Calculated properties

Task: estimate the r2SCAN+U result for CoCr3(PO4)4 (space group Pm).
Answer: site-averaged Co spin moment (incl. induced contributions) 4 μ_B

Q: What does DFT (r2SCAN) give for fluorite-type TbH₂?
A: The average interband dielectric loss factor ε″ over the 800–2500 nm band is 0.00.

Q: What does hybrid DFT (HSE06) give for MgZrRu4 (space group F-43m) (on the lattice of MgZrCo4)?
A: The calculated bandgap energy is 0.00 eV.

Q: What does DFT-PBEsol give for Li₄Ba₂Ca₂SbAs₃ (space group No. 8) (remark: doubtful: it relaxed to a cell whose proportions differ from the given one's by over 8%)?
A: The hole eff. mass (directional harmonic avg.) is 0.174 m_e, the VRH shear modulus G is 31.46 GPa, the E_Hill is 75.22 GPa, the highest Gamma-point phonon wavenumber of the calculated cell is 416.5 cm⁻¹, the ΔE_mix vs. P3̄m1 Li₂BaCaAs₂ and P3̄m1 Li₂BaCaSb₂ is 10.38 meV atom⁻¹ and the VRH Poisson's ratio is 0.195.

Q: What does DFT (r2SCAN) give for BaSrSi₄ (space group No. 191) (using the BaCaSi₄ cell parameters)?
A: The nearest-neighbor distance averaged over all atoms is 2.678 Å and the mean distance between the strontium site and the 12 closest atoms is 3.256 Å.

Task: estimate the GW (G0W0 from r2SCAN) result for Pb₅Sn₂S₅Se₂ (space group No. 160).
Answer: calculated bandgap energy 0.26 eV

Task: estimate the r2SCAN+rVV10 result for RbTl₂ClF₂ (space group No. 11).
Answer: E_above_hull 42 meV atom⁻¹, cohesive energy 3.41 eV atom⁻¹, D_calc 6.06 g/cm³ and ΔE_f with SOC -1.926 eV atom⁻¹

Q: What does r2SCAN+rVV10 with HSE06 band edges give for OsSb₂(110)/hexagonal MoTe₂(0001)?
A: The VBO (OsSb₂ relative to MoTe₂) is -0.16 eV and the CBO (OsSb₂ relative to MoTe₂) is -0.48 eV.

Task: estimate the r2SCAN+U result for SrVMoO₆ (space group No. 1).
Answer: site-averaged V spin moment (incl. induced contributions) 1 μ_B

Task: estimate the DFT (r2SCAN) result for Hf3CPN (space group P-3m1).
Answer: interband ε_2 at 3 eV 9.9 and interband ε_2 at 5 eV 7.3

Task: estimate the hybrid DFT (HSE06) result for RbCaLaBr₆ (space group No. 163).
Answer: calculated bandgap energy 5.75 eV

Q: What does DFT (r2SCAN) give for HgMn₃S₂Te₂ (space group No. 160) (remark: not the ground state; without LO-TO splitting)?
A: The highest-frequency Γ mode without LO–TO splitting is 306 cm⁻¹.